Calculations on the (Hᵢ–Oᵢ) defect complex in beta-silicon nitride with PBE0 yield a metastable E(0/+1) - E_VBM of 1.63 eV.